[DFT (r2SCAN)] ordered AlAs0.75Sb0.25 in Pmm2, no. 25, at a pressure of 6 GPa (remark: without LO-TO splitting): ω_max(Γ) = 408 cm-1
[the study of a defect (r2SCAN, against HSE06's band edges)] Bi12GeO20 in I23, no. 197, Cu(i): energy of formation of the defect with the Fermi energy at the gap centre, in the growth limit that favours it = 1.49 eV, interstitial E_f at E_F = E_g/2 (elemental chemical potential) = 1.49 eV
[hybrid DFT (HSE06)] VS2 (vanadium disulfide) in R-3m, no. 166: computed electronic band gap of a single layer = 0.58 eV
[DFT (r2SCAN)] strontium magnesium gold germanide (SrMg2AuGe) in I4mm, no. 107: 450 nm reflectance = 58 %, 550 nm reflectance = 55 %, 633 nm reflectance = 49 %, 650 nm reflectance = 48 %
[r2SCAN+rVV10] IrF5 (iridium pentafluoride) in C2/c, no. 15: B_0 = 28 GPa
[r2SCAN+rVV10] P63/mmc Ti(10-10) on Pmc21 AlGaN2(010) [wurtzite (10-10)], fit 2: shortest film–substrate distance = 1.94 Å, interface dipole potential step ΔV = -0.275 eV
[r2SCAN+rVV10] Nd(NH2SO3)3·2H2O in P-1, no. 2, (0 1 -1) slab, top layer O (out of HO), then H, H (out of HO) and HSO (remark: 4f levels left out): computed band gap at the surface = 5.74 eV
[r2SCAN+rVV10 with HSE06 band edges] TiSi2(001) [Fddd]/cubic RbAu(110) interface (remark: this method failed a lab check: a barrier's change between two metals on one substrate): n-SBH = -0.158 eV, p-SBH = 0.338 eV